First-principles data

Crystal & Symmetry & Method & Result \\
\hline
Na2AgCu3O6 & C2/m & r²SCAN+U & shear modulus μ 29 GPa; elastic modulus 77 GPa \\
Co7Pt & Fm-3m & DFT (r2SCAN) & shear modulus μ 100 GPa; elastic modulus 260 GPa \\
La6Mg23Bi & Fm-3m & DFT (r2SCAN) & shear modulus μ 23.0 GPa; elastic modulus 57.8 GPa; Poisson's ratio (μ) 0.26; mass per unit volume 3.33 g/cm³; K 39.4 GPa; universal anisotropy factor AU 0.37 \\
InIr4Sc5 & P4/mmm, #123 & DFT (r2SCAN) & shear modulus μ 72.1 GPa; elastic modulus 183 GPa; Poisson's ratio (μ) 0.27; mass per unit volume 10.3 g/cm³; K 129 GPa; universal anisotropy factor AU 0.17 \\
TaW & Cmmm & r²SCAN+rVV10 & shear modulus μ 80 GPa; elastic modulus 218 GPa \\
CaB4O7 & Pmn21, #31 & DFT (r2SCAN) & shear modulus μ 124 GPa; elastic modulus 289 GPa \\
MgSn3 & Pm-3m & DFT (r2SCAN) & shear modulus μ 12.1 GPa; elastic modulus 33.6 GPa; Poisson's ratio (μ) 0.39; mass per unit volume 6.19 g/cm³; K 51.0 GPa; universal anisotropy factor AU 0.55 \\
CrNdOSe2 & C2/m, #12 & DFT (r2SCAN) & shear modulus μ 55.2 GPa; elastic modulus 140 GPa; Poisson's ratio (μ) 0.27; mass per unit volume 6.62 g/cm³; K 100 GPa; universal anisotropy factor AU 0.14 \\